Formula	Space group	Functional	Number of electrons outside the atoms per formula unit
Dy4RhIn	F-43m	r2SCAN meta-GGA	0.04
CuMg₁₄Ti	P6̄m2, No. 187	r2SCAN meta-GGA	0.30